First-principles data

1. 33.3Al2O3-46.7ZrO2-20BaO glass (mol%): r2SCAN+rVV10 (remark: a learned potential made the glass) ρ 4.461 g/cm³, elastic modulus 114.441 GPa, cation coordination number (mean) 5.683, average bond distance 2.171 Å, ΔEf -3.406 eV per atom
2. 94SiO2-6MgO glass (mol%): r2SCAN+rVV10 (remark: a learned potential made the glass) ρ 2.19 g/cm³
3. NiIn2GeO6 in R3: r2SCAN+U mass density 6.83 g/cm³, decomposition energy ΔEd (compound minus competing phases) 78 meV/atom
4. trigonal V3GeCN in P-3m1, no. 164: r2SCAN mass density 6.37 g/cm³